DFT results

1. rhombohedral BaSrHf2O6 (barium strontium hafnium oxide) (R3): PBEsol unit cell volume (hexagonal axes) 454.5 Å³, number of formula units Z 3
2. HgTe (F-43m): PBE unit cell volume 299.3 Å³, number of formula units Z 4
3. rhombohedral CsNb3O6 (cesium niobium oxide) (R-3c): r2SCAN+rVV10 unit cell volume (hexagonal axes, Z = 6) 1013 Å³, volume per atom 16.88 Å³
4. Hg2BeTe3 (Cmc21): r²SCAN unit cell volume 729.6 Å³, number of atoms in the cell 24, volume per atom 30.40 Å³
5. orthorhombic Sn2GeHfO8 (Pmmm): MACE-MPA-0 (machine-learned potential) volume of the conventional unit cell 143.4 Å³, number of formula units Z 1
6. tetragonal LaScInN3 (lanthanum scandium indium nitride) (I4mm): PBEsol cell volume V 170.2 Å³, number of formula units Z 2, volume per atom 14.18 Å³
7. tetragonal Ca2HFBr2 (P-4m2): rVV10 cell volume V 120.0 Å³, number of atoms in the cell 6
8. monoclinic Au2CuInSn4 intermetallic (P2/m): PET-OMat-S (machine-learned potential) unit cell volume (Z = 1) 194.4 Å³
9. orthorhombic Ti2Tl3 intermetallic (Fdd2): r²SCAN unit cell volume 859.9 Å³, number of formula units Z 8
10. A15 Ta3Sn: PBEsol unit cell volume (Z = 2) 145.6 Å³
11. tetragonal Sn4SeTe3 (P4/mmm): PBEsol cell volume 239.8 Å³, number of formula units Z 1
12. tetragonal SrRu2As2 (strontium ruthenium arsenide) (I4/mmm): r²SCAN unit cell volume (Z = 2) 198.6 Å³, volume per atom 19.86 Å³